Formula	Symmetry	System	Functional	Remark	Result
YSc3O6	#11	Sc_i defect	r2SCAN with HSE06 band edges	further charges may be stable	emission linewidth at 300 K for hole capture by the +2 charge state 0.58 eV
ordered Ba0.5Sr0.5ZnOSe	#156	K_Ba defect	r2SCAN with HSE06 band edges	further charges may be stable	luminescence band width at 300 K for capture of an electron by the defect with charge 0 0.45 eV
SbO2F	#9	Mo_Sb defect	r2SCAN with HSE06 band edges	further charges may be stable	emission linewidth at 300 K for hole capture by the 0 charge state 0.71 eV
Mg3CdTe4	P-43m	F on Te's site	r2SCAN+rVV10 with HSE06 band edges	-	emission linewidth at 300 K for hole capture by the -1 charge state 0.44 eV
AgMg2InS4	#121	Vac_Ag defect	r2SCAN with HSE06 band edges	further charges may be stable	luminescence band width at 300 K for capture of an electron by the defect with charge 0 0.41 eV
BaGeTeO6	#149	Cr_Te defect	r2SCAN with HSE06 band edges	-	luminescence band width at 300 K for capture of an electron by the defect with charge 0 0.62 eV
ZnMoTeO6	#18	Mo_Te defect	r2SCAN+rVV10 with HSE06 band edges	further charges may be stable	emission linewidth at 300 K for hole capture by the +1 charge state 0.64 eV
BaLa2PtO5	#127	Vac_Ba defect	r2SCAN with HSE06 band edges	further charges may be stable	luminescence band width at 300 K for capture of an electron by the defect with charge -1 0.52 eV
Cd2GeP4	#62	O_P defect, Wyck. 4c, x/a = 0.1, y/b = 0.25, z/c = 0.96	r2SCAN with HSE06 band edges	-	emission linewidth at 300 K for hole capture by the 0 charge state 0.28 eV
CaAs2O6	#162	vanadium substituting for Ca	r2SCAN with HSE06 band edges	further charges may be stable	emission linewidth at 300 K for hole capture by the 0 charge state 0.61 eV
AgBi2InS5	#36	In_Bi defect, 4a site at (0, 0.35, 0.28)	r2SCAN with HSE06 band edges	further charges may be stable	emission linewidth at 300 K for hole capture by the -1 charge state 0.38 eV
ordered Mg0.5Cd0.5Se	#115	Vac_Cd defect	r2SCAN+rVV10 with HSE06 band edges	-	luminescence band width at 300 K for capture of an electron by the defect with charge -1 0.40 eV